[HSE06] Mg2Pt3O8 in #12, v_O center, Wyckoff 4i, at 0.1 0 0.36 in direct coordinates (remark: further charges may be stable): (0/1-) defect level above the top of the valence band = 2.13 eV, (0/1-) defect level below the bottom of the conduction band = 0.91 eV, (1-/2-) defect level above the top of the valence band = 2.72 eV, (1-/2-) defect level below the bottom of the conduction band = 0.32 eV
[DD-RSH-CAM] Ba2HfO4 in #139, Hf_i center: (4+/2+) defect level above the top of the valence band = 4.80 eV, (4+/2+) defect level below the bottom of the conduction band = 1.29 eV, (2+/1+) defect level above the top of the valence band = 5.71 eV, (2+/1+) defect level below the bottom of the conduction band = 0.38 eV
[HSE06] hexagonal boron nitride, C_N-v_B (remark: C_N–v_B(+2) can rearrange into a lower defect; C_N–v_B(+1) can rearrange into a lower defect; C_N–v_B can rearrange into a lower defect): (2+/1+) defect level above the top of the valence band = 2.22 eV, (2+/1+) defect level below the bottom of the conduction band = 3.33 eV
[DD-RSH-CAM] ordered Ge0.25Si0.75O2 in #154, P_Si center, on the 3a site at (0.73, 0, 2/3): (1+/1-) defect level above the top of the valence band = 7.51 eV, (1+/1-) defect level below the bottom of the conduction band = 2.45 eV
[HSE06] ordered Sc0.5Al0.5N in #26, H_i center: (1+/1-) defect level above the top of the valence band = 2.46 eV, (1+/1-) defect level below the bottom of the conduction band = 1.76 eV
[r²SCAN] o-hafnium(IV) oxide in #29, F_O-Mg_Hf (remark: the host may rearrange around F_O–Mg_Hf(+2); a lower state of F_O–Mg_Hf(+2) may be missing; the host may rearrange around F_O–Mg_Hf(+1)): (2+/1+) defect level above the top of the valence band = -0.16 eV
[r2SCAN+rVV10 with HSE06 band edges] chalcostibite copper antimony disulphide, H_i center: (1+/1-) defect level above the top of the valence band = 1.06 eV, (1+/1-) defect level below the bottom of the conduction band = 0.56 eV
[PBE0] HfZrO4 in Pc, F on O's site next to Si on Hf's site, an ordered alloy: (1+/1-) defect level above the top of the valence band = 5.41 eV
[r2SCAN with HSE06 band edges] Ca3Al2As4 in #15, As_i center: (1+/0) defect level above the top of the valence band = 0.26 eV, (1+/0) defect level below the bottom of the conduction band = 1.47 eV, (0/1-) defect level above the top of the valence band = 0.43 eV, (0/1-) defect level below the bottom of the conduction band = 1.30 eV
[HSE06] ordered Ge0.5Si0.5S2 in #82, H_i center: (1+/1-) defect level above the top of the valence band = 2.43 eV, (1+/1-) defect level below the bottom of the conduction band = 1.15 eV
[r2SCAN with HSE06 band edges] BaTeO3 in P21/m, N on O's site, site 2e at 0.85 0.25 0.89 (remark: further charges may be stable): (3+/1+) defect level above the top of the valence band = 1.11 eV, (3+/1+) defect level below the bottom of the conduction band = 2.78 eV, (0/1-) defect level above the top of the valence band = 1.95 eV, (0/1-) defect level below the bottom of the conduction band = 1.95 eV
[HSE06] rutile tin(IV) oxide in #136, Al_Sn center: (1+/0) defect level above the top of the valence band = 0.57 eV, (1+/0) defect level below the bottom of the conduction band = 2.27 eV, (0/1-) defect level above the top of the valence band = 0.71 eV, (0/1-) defect level below the bottom of the conduction band = 2.14 eV